Simulation summary

## InCdCrBr6 (space group P312)
LDA results
remark: another spin order may be lower
net magnetic moment: 3.00 μB/formula unit